Computed values

Within r²SCAN+rVV10 and r²SCAN, Sr2ZnAs2 [Cmc21] is found to have a maximum TSM electromechanical coupling k² of 19.2 %, a largest effective transverse piezoelectric coefficient of a clamped film of 1.37 C m⁻² and a highest piezoelectric harvester figure of merit of 11.2 GPa.
Within r2SCAN meta-GGA, Co3Al [Pm-3m] is found to have a net magnetization of 1.14 μ_B/atom.
monoclinic GaIn₆Mg₂ [C2/m] was studied in r2SCAN meta-GGA, where its single-crystal elastic constant C11 equals 58.1 GPa, its single-crystal elastic constant C12 equals 40.8 GPa, its single-crystal elastic constant C13 equals 42.1 GPa, its single-crystal elastic constant C22 equals 50.2 GPa, its single-crystal elastic constant C23 equals 44.1 GPa and its single-crystal elastic constant C33 equals 50.9 GPa.
trigonal Ag₂CaAs₂ [P3̄m1] was studied in MACE-MPA-0 (machine-learned potential) (remark: doubtful: it relaxed to a cell whose proportions differ from the given one's by over 8%), where its wavenumber of the lowest-lying optical phonon at the Brillouin zone centre (negative if imaginary) equals 51.80 cm-1.
Within r2SCAN meta-GGA, trigonal Ga₂Ru₃Hf [P3̄m1] is found to have a volume per atom of 14.6 A^3/atom.
Within PET-OMAD-S (machine-learned potential), hexagonal InZnBa [P6₃/mmc] is found to have a θ_D^el of 182.0 K.
A 2D sheet of monoclinic Sb₂AsSe₂ [C2/m] (thickness of 2 layers) was studied in HSE06+D3, where its E_vac − E_CBM equals 3.67 eV.
COS [R3m] (at 3 GPa) was studied in HSE06+D3, where its volume per atom equals 17.4 A^3/atom.
orthorhombic Ag₁₀Mg₃Y₄ [Cmce] was studied in r2SCAN meta-GGA, where its volume per atom equals 20.6 A^3/atom.
Within r2SCAN meta-GGA, hexagonal Ru₆Li₂NaO₁₂ [P6̄] is found to have a density of 6.57 g/cm³.
Within r2SCAN meta-GGA, tetragonal Cu₂SrGe₂ [P4/nmm] is found to have a 450 nm reflectance of 27 %, a 550 nm reflectance of 57 %, a 633 nm reflectance of 68 % and a 650 nm reflectance of 70 %.
Within r²SCAN + SOC, defect chalcopyrite Al₂ZnSe₄ is found to have a Δ_SO of 0.37 eV, a valence-band spin splitting of 0.00 meV and a spin splitting of the conduction band of 0.00 meV.
Within r²SCAN+rVV10, MnFe2Te3 [P21/m] is found to have a Mn-3d N(E_F) per eV per Mn atom of 0.18, a Fe-3d N(E_F) per eV per Fe atom of 0.71, a Te-5s N(E_F) per eV per Te atom of 0.005 and a Te-5p N(E_F) per eV per Te atom of 0.28.
monoclinic Ir₃ZrRhBi₃O₁₄ [C2] was studied in r2SCAN meta-GGA (remark: the magnetic order is undecided), where its net magnetization equals 0.02 μ_B/atom.
ReOCl4 [P21/c] was studied in r²SCAN+rVV10, where its net magnetization equals 0.00 μ_B/atom.
Within r²SCAN+U, tetragonal CoRa₂F₆ [I4/mmm] is found to have a valence-band separation E_v1 − E_v2 within the VBM spin channel of 0.12 eV.